First-principles data

1. ScMn3Rh3P4 [P-6m2, hexagonal]: r2SCAN largest atomic moment 3.33 μB, magnetisation 0.00 T, size of the spin polarisation at Fermi level 0.00 %, lead of parallel spins over the best other order -139 meV per magnetic atom